Task: estimate the r²SCAN result for the (011) surface of YBi15O24 (space group Pm) (ending in 2 O over O and 2 O, from the bulk band edges).
Answer: surface electron affinity (EA) 3.7 eV

Q: What does r²SCAN give for Mn (manganese) (space group C2/m, No. 12)?
A: The elastic constant C11 is 151 GPa, the elastic constant C12 is 81.2 GPa, the elastic constant C13 is 23.1 GPa, the elastic constant C22 is 94.6 GPa, the elastic constant C23 is 12.7 GPa and the elastic constant C33 is 194 GPa.

Q: What does r²SCAN give for Ti5Mn7 (space group P-3m1, No. 164)?
A: The volume is 14 A^3/atom.

Q: What does r²SCAN give for GeV4Se8 (space group I-4m2, No. 119)?
A: The volume is 22 A^3/atom.

Q: What does HSE give for Ag2HgSiSe2S2 (space group C2)?
A: The calculated E_g^dir is 1.37 eV, the D_calc is 5.72 g/cm³ and the energy above the lowest-energy combination of other phases is 37 meV/atom.

Q: What does r²SCAN give for KHoBeF6 (space group P2_1/m, No. 11)?
A: The number of electrons in occupied 3p states per K atom is 6.0, the DOS-weighted average of E − E_VBM over occupied K 3p states is -9.17 eV, the number of electrons in occupied 5d states per Ho atom is 1.0, the DOS-weighted average of E − E_VBM over occupied Ho 5d states is -2.20 eV, the number of electrons in occupied 2p states per F atom is 5.6 and the DOS-weighted average of E − E_VBM over occupied F 2p states is -1.37 eV.

Q: What does r2SCAN+U give for Be3Mn4Ge3O12Se (space group P-43n, No. 218)?
A: The Pugh's ductility index (B/G) is 2.83, the longitudinal speed of sound is 6.43 km s⁻¹, the transverse speed of sound is 3.15 km s⁻¹, the average acoustic velocity is 3.54 km s⁻¹, the θ_Debye is 443 K and the glass limit of κ_lat is 1.3 W m⁻¹ K⁻¹.

Q: What does r²SCAN give for ZrTi3Zn4 (space group P4/mmm)?
A: The bulk modulus is 114 GPa.

Task: estimate the r²SCAN result for CoAlSi (space group P2_1/m, No. 11).
Answer: ΔH_f -0.4 eV/atom

Task: estimate the r2SCAN+rVV10 with HSE06 band edges result for CdF2 (110) (Fm-3m) on SrTiO3 (110) (Pm-3m), coincidence cell 2.
Answer: valence band offset E_v(CdF2) − E_v(SrTiO3) -3.06 eV and conduction band offset E_c(CdF2) − E_c(SrTiO3) -1.17 eV

Task: estimate the r²SCAN result for Y2PdPt3Al4 (space group P-4m2, No. 115).
Answer: density of states at the Fermi energy including spin-orbit interaction 0.68 per eV per atom

Q: What does r2SCAN+U ΔSCF, scaled to measurement give for Ba2LuZrHO5 (space group Pmma, No. 51)?
A: The est. first 4f-to-5d transition energy of Ce(III) in absorption is 1.87 eV.